DFT results

r2SCAN gives VCo$_{5}$Ga$_{4}$ (P4/mmm) an energy above the convex hull of 43 meV/atom, a cohesion energy of 4.16 eV/atom, a DOS at the Fermi level of 0.46 per eV per atom, a Sommerfeld constant without mass enhancement of 10.8 mJ/(mol K²) and a calculated density of 8.81 g/cm^3.
r2SCAN predicts that Ba$_{3}$Rh$_{2}$Hg$_{2}$ (C2/m) has an energy above the convex hull of 0.0 meV/atom, a cohesion energy of 2.99 eV/atom, a DOS at the Fermi level of 0.76 per eV per atom, a Sommerfeld constant without mass enhancement of 12.53 mJ/(mol K²), a calculated density of 7.55 g/cm^3 and a ΔH$_{f}$ (incl. SOC) of -0.459 eV/atom.